Simulation summary

Within LDA, an Ag dopant on a Mg site (AgMg) in CaMgIn (I4/mmm, #139) (1-in-10 replacement) (remark: doubtful: it includes the strain energy of another functional's geometry) is found to have a substitution energy of -0.23 eV.
Within r²SCAN, LaZn3 (Pmmn) is found to have a resistivity times mean free path along worst axis of 43.3 ×10⁻¹⁶ Ω m².